Computed values

At the r²SCAN+D4 level, tetragonal HfSbTe in No. 129 shows an enthalpy of formation of -0.54 eV/atom. According to r²SCAN, hexagonal La2Be3Si in No. 191 has a largest atomic magnetic moment of 0.29 Bohr magnetons, a magnetization of 0.18 T, a Fermi-level spin polarization magnitude of 17 % and an E(lowest non-FM order) − E(FM) of 41 meV per magnetic atom. According to GGA-PBEsol, rock-salt strontium sulfide (-0.5% uniaxial strain along [001]) has a density ρ of 3.753 g cm⁻³, a mean nearest-neighbour distance of 2.969 Å, a shortest Sr–neighbor distance in the first coordination shell of 2.969 Å, a largest Sr–ligand distance in the first coordination shell of 2.986 Å and a mean ε_trans of 0.066 %. Measurements on unstrained SrS (cubic, Fm-3m) find a density of 3.7 g/cm³ (288 K). According to WC, marcasite-type osmium diphosphide (remark: doubtful) has a hole eff. mass (directional harmonic avg.) of 0.775 m0. According to GGA-PBEsol, trigonal GaBP2 in No. 156 (at 1.5 GPa) has a ΔV/V0 of -1.309 %. At the r²SCAN+rVV10 level, tetragonal lithium nitride hydride in No. 88 shows an enthalpy of formation of -0.47 eV/atom. According to r²SCAN+rVV10, monoclinic ThTiGeO6 in No. 8 has a calculated band gap of 3.73 eV. At the GGA-PBEsol level, tetragonal NaMg2PdPt2 in No. 123 (compare: mixture) shows a GGA-PBEsol atomic volume of 16.18 A^3/atom and a formation energy calculated with the PBEsol functional of -0.513 eV/atom.